Calculated properties

Sc$_{2}$InN$_{3}$ (space group No. 156)
functional: GGA-PBEsol
unit cell volume (6 atoms): 87.80 Å³

wurtzite indium phosphide (space group No. 186)
functional: DFT-LDA
unit-cell volume: 98.69 Å³
number of formula units Z: 2

Co$_{7}$Mn (space group No. 225)
functional: r²SCAN
unit cell volume (Z = 4): 356.8 Å³
volume per atom: 11.15 Å³

SnGaCa (space group No. 194)
functional: GGA-PBEsol
conventional cell volume: 297.1 Å³
number of formula units Z: 4